{"formula": "trigonal RbP₃O₈", "sg": "#147", "xc": "r2SCAN meta-GGA", "volume [Å³/atom]": 13.0}
{"formula": "tetragonal MgMn₂N₂", "sg": "#137", "xc": "r2SCAN meta-GGA", "volume [Å³/atom]": 12.2}
{"formula": "rhombohedral ordered Mg₀.₅Cd₀.₅Cl", "sg": "#166", "xc": "r²SCAN+rVV10", "volume [Å³/atom]": 26.7}
{"formula": "monoclinic ScAgAu₄", "sg": "#12", "xc": "r2SCAN meta-GGA", "volume [Å³/atom]": 18.1}
{"formula": "NbN2F5", "sg": "Imm2", "xc": "r²SCAN+rVV10", "volume [Å³/atom]": 16.0}
{"formula": "tetragonal TiCo₄Al₅", "sg": "#123", "xc": "r2SCAN meta-GGA", "volume [Å³/atom]": 12.2}
{"formula": "trigonal Sc₂W", "sg": "#147", "xc": "r2SCAN meta-GGA", "volume [Å³/atom]": 21.4}
{"formula": "orthorhombic Cu₂SiTe₃", "sg": "#44", "xc": "r²SCAN+rVV10", "volume [Å³/atom]": 25.6}
{"formula": "rhombohedral NaScBi₂O₆", "sg": "#146", "case": "+1.5% (0001) biaxial strain", "xc": "r2SCAN meta-GGA", "volume [Å³/atom]": 14.2}
{"formula": "trigonal WMo₂Te₂Se₄", "sg": "#156", "xc": "r²SCAN+rVV10", "volume [Å³/atom]": 22.9}
{"formula": "hexagonal GdYH₂Br₄", "sg": "#187", "xc": "r²SCAN+rVV10", "volume [Å³/atom]": 22.3}
{"formula": "orthorhombic W₂RuNi", "sg": "#25", "case": "+2% [001] uniaxial strain", "xc": "HSE06 hybrid DFT", "volume [Å³/atom]": 14.0}